DFT results

Ga3Si5P2 (R3m) / r²SCAN / V/N: 20.5 Å³/atom